Calculated properties

Q: What does r2SCAN+D3(BJ) give for monoclinic PtSeTe in C2/m (+2.25% shear strain between [010] and [001])?
A: The near-Fermi-level density of states (DOS, window half-width ≈ 0.2 eV) is 0.334 states/eV per atom, the total energy per atom referenced to zero strain is 2.017 meV/atom and the τ is 1.247 GPa.

Task: estimate the PBEsol result for tetragonal Cu2TaZn3 in P4/mmm.
Answer: near-Fermi-level density of states (DOS, window half-width ≈ 0.2 eV) 0.372 states/eV per atom, shear modulus (VRH average) 56.71 GPa, E_VRH 151.2 GPa, C11 211.5 GPa, C12 116.5 GPa and C13 136.7 GPa

Q: What does r2SCAN give for orthorhombic As2Ga2InN in Imm2?
A: The near-Fermi-level density of states (DOS, window half-width ≈ 0.2 eV) is 0.045 states/eV per atom.

Q: What does HSE06+D3(BJ) give for trigonal SeSiTa2Te in P3m1?
A: The near-Fermi-level density of states (DOS, window half-width ≈ 0.2 eV) is 0.188 states/eV per atom.

Task: estimate the HSE06 result for tetragonal Ni5Ru4 in I4/mmm (on the lattice of Ru4Ir5).
Answer: near-Fermi-level density of states (DOS, window half-width ≈ 0.2 eV) 0.453 states/eV per atom, spin polarization P close to the Fermi level -49.93 % and maximum spin magnetic moment on a single atom 2.127 μB

Q: What does r2SCAN+SOC give for the (100) face of tetragonal AgAuGe2La in I-4m2 (8.7 Å film)?
A: The near-Fermi-level density of states (DOS, window half-width ≈ 0.2 eV) is 0.463 states/eV per atom.

Task: estimate the BEEF-vdW result for tetragonal AgHfPd in P4/nmm (remark: doubtful: the average over energy may be far from the value at the Fermi level itself, and can even change the other way).
Answer: near-Fermi-level density of states (DOS, window half-width ≈ 0.2 eV) 0.568 states/eV per atom

Task: estimate the LDA result for hexagonal NiScSi in P-62m.
Answer: near-Fermi-level density of states (DOS, window half-width ≈ 0.2 eV) 0.382 states/eV per atom

Q: What does r2SCAN+SOC give for monoclinic Ba3Bi4In2 in C2/m?
A: The near-Fermi-level density of states (DOS, window half-width ≈ 0.2 eV) is 0.191 states/eV per atom.

Q: What does r2SCAN give for the (100) face of orthorhombic Pt5Ti in Cmmm (3.9 Å film)?
A: The near-Fermi-level density of states (DOS, window half-width ≈ 0.2 eV) is 0.624 states/eV per atom.

Q: What does r2SCAN+rVV10 give for Ir5Ni3 in I-4m2 (-0.8% biaxial strain in the (001) plane)?
A: The near-Fermi-level density of states (DOS, window half-width ≈ 0.2 eV) is 1.509 states/eV per atom.

Task: estimate the optB88-vdW result for rhombohedral IrKS2 in R-3m.
Answer: near-Fermi-level density of states (DOS, window half-width ≈ 0.2 eV) 0.296 states/eV per atom and average Fermi velocity 2.153 10⁵ m/s

Q: What does r2SCAN+rVV10 give for Cu3Au-type InNi3 (-1.2% uniaxial strain along [001])?
A: The near-Fermi-level density of states (DOS, window half-width ≈ 0.2 eV) is 0.686 states/eV per atom, the average Fermi velocity is 2.953 10⁵ m/s, the spin polarization P close to the Fermi level is -63.95 % and the maximum spin magnetic moment on a single atom is 0.366 μB.

Q: What does HSE06 give for A15 V3Ir in Pm-3n (-1.5% uniaxial strain along [001])?
A: The near-Fermi-level density of states (DOS, window half-width ≈ 0.2 eV) is 0.342 states/eV per atom, the total energy per atom referenced to zero strain is 4.392 meV/atom and the tension-positive uniaxial stress is -7.122 GPa.

Q: What does MS-B86bl give for cubic AgScZn2 in F-43m?
A: The near-Fermi-level density of states (DOS, window half-width ≈ 0.2 eV) is 0.405 states/eV per atom and the average Fermi velocity is 6.219 10⁵ m/s.

Q: What does optB88-vdW give for CrV2WN4 in P-6m2?
A: The near-Fermi-level density of states (DOS, window half-width ≈ 0.2 eV) is 0.572 states/eV per atom.